Calculated properties

1. Sr2MnZnO2SeS (#156): r2SCAN (remark: another spin order may be lower) magnetic moment 5.00 μB per formula unit
2. PrY31Ag32 (Im-3m): r2SCAN (remark: 4f moments left out) magnetic moment 0.00 μB per formula unit
3. Fe4Ni (Fmmm): PBE magnetic moment 9.83 μB per formula unit
4. GdWO4Cl (#12): r2SCAN (remark: the magnetic order is undecided) magnetic moment 0.00 μB per formula unit
5. FePd5 (#65): r2SCAN magnetic moment 5.21 μB per formula unit
6. Ti3O5 (#12): HSE06 magnetic moment 0.00 μB per formula unit
7. K2CeY2Zr2O10 (I4/mmm): r2SCAN magnetic moment 0.00 μB per formula unit
8. RbBaPt4 (#216): r²SCAN+rVV10 magnetic moment 0.00 μB per formula unit
9. RuCo6 (R-3): PBEsol (remark: another spin order may be lower) magnetic moment 8.04 μB per formula unit
10. Cd3O2S (#9): HSE06 magnetic moment 0.00 μB per formula unit
11. PtCdSn (#216): r2SCAN magnetic moment 0.00 μB per formula unit
12. Ag2PdCl6 (#225): HSEsol magnetic moment 0.00 μB per formula unit
13. GeVCSn (P3m1): PBEsol (remark: another spin order may be lower) magnetic moment 2.24 μB per formula unit
14. Ti2VO6 (#14): r²SCAN+U (remark: the magnetic order is undecided) magnetic moment 1.00 μB per formula unit
15. CuV2O6 (P-1): PBEsol magnetic moment 1.00 μB per formula unit
16. Tl2Mn3Se4 (#8): r²SCAN+rVV10 magnetic moment 0.00 μB per formula unit
17. K2NaCl3 (#164): r²SCAN+rVV10 magnetic moment 0.00 μB per formula unit
18. Fe4STe3 (#99): rev-vdW-DF2 (remark: other calculations of this phase find no net moment) magnetic moment 4.29 μB per formula unit
19. RuPtCoNi5 (#123): HSE06 (remark: another spin order may be lower) magnetic moment 9.50 μB per formula unit
20. MgHgTe2 (#216): r²SCAN+rVV10 magnetic moment 0.00 μB per formula unit
21. LaB4C2 (I4/mmm): r2SCAN magnetic moment 0.00 μB per formula unit
22. MnCoAl (#107): WC magnetic moment 2.96 μB per formula unit
23. SrNb(PO4)2 (#12): r2SCAN magnetic moment 0.00 μB per formula unit
24. L12 Ni3Ga: SCAN magnetic moment 0.98 μB per formula unit
25. Sr2Cu3O4Cl2 (#139): r²SCAN+rVV10 (remark: the magnetic order is undecided) magnetic moment 1.00 μB per formula unit
26. K2BeTe2 (#72): r²SCAN+rVV10 magnetic moment 0.00 μB per formula unit
27. MnNiGe (#194): r²SCAN-L (remark: other calculations of this phase find no net moment) magnetic moment 2.94 μB per formula unit
28. NaNiFeF6 (R3): PBE magnetic moment 3.00 μB per formula unit
29. rhombohedral GaF3: r2SCAN magnetic moment 0.00 μB per formula unit
30. LaAuCd (#189): r2SCAN magnetic moment 0.00 μB per formula unit
31. NiRhPd (#25): r2SCAN magnetic moment 1.93 μB per formula unit
32. PbMn2F6 (#62): r²SCAN+U magnetic moment 0.00 μB per formula unit